Calculated properties

r²SCAN+U gives BiUVO6 (P-31c) a unit cell volume of 251.1 Å³ and a number of atoms in the cell of 18.

r²SCAN predicts that PbSc₃Te₆ (R-3, No. 148) has a unit cell volume (hexagonal axes, Z = 3) of 1024 Å³.

r²SCAN+D3(BJ) gives ScBiO₃ (Pnma, No. 62) a unit cell volume (Z = 4) of 258.9 Å³ and a volume per atom of 12.94 Å³.

PBEsol predicts that Ta7W (Im-3m) has a unit cell volume (Z = 2) of 277.1 Å³.

PBEsol gives Mg₂Cu₆C (Fm-3m, No. 225) a unit cell volume (36 atoms) of 438.2 Å³.

PET-OMAD-S (machine-learned potential) predicts that zinc-blende GaN (F-43m) has a unit cell volume (Z = 4) of 91.08 Å³.

r²SCAN predicts that KCuMnSe₃ (P2₁/m, No. 11) has a unit cell volume (Z = 2) of 279.6 Å³.

r²SCAN predicts that Mg₂CdF₆ (P-31m, No. 162) has a unit cell volume of 109.7 Å³, a number of formula units Z of 1 and a volume per atom of 12.19 Å³.

r²SCAN predicts that InSi₂₄Sb₈ (P-3m1, No. 164) has a unit cell volume of 843.8 Å³ and a number of atoms in the cell of 33.

PBE predicts that Mg2Cd2HgS5 (P3m1) has a unit cell volume (20 atoms) of 501.0 Å³.

PET-OMAD-S (machine-learned potential) predicts that Ta₈Al (I4/mmm, No. 139) has a unit cell volume (18 atoms) of 314.5 Å³.

r²SCAN gives Sc2CoNi3 (R-3m) a unit cell volume (hexagonal axes) of 242.8 Å³ and a number of formula units Z of 3.

r²SCAN gives ordered PdSi₀.₂₅Ge₀.₇₅ (Pmm2, No. 25) a unit cell volume (8 atoms) of 159.2 Å³.

HSE06 gives LaBiIn2O6 (P-6m2) a unit cell volume (20 atoms) of 307.8 Å³.

r²SCAN gives ThC (P6₃/mmc, No. 194) a unit cell volume (Z = 2) of 74.60 Å³.

MACE-MPA-0 (machine-learned potential) gives Ta3SnGe5 (C2) a unit cell volume of 305.5 Å³, a number of formula units Z of 2 and a volume per atom of 16.97 Å³.